Crystal & Symmetry & Case & Theory & Remark & Result \\
\hline
In4GaN5 & R3m & O substituting for N (site 5 of 5), 1 in 15 & LDA & doubtful: it includes the strain energy of another functional's geometry & substitution energy -2.13 eV \\
AuNi$_{3}$Sr$_{2}$Sb$_{4}$ & P$\bar{4}$m2, tetragonal & - & r2SCAN & - & ε′(633 nm) -0.75; Im(ε) at 633 nm 8.5 \\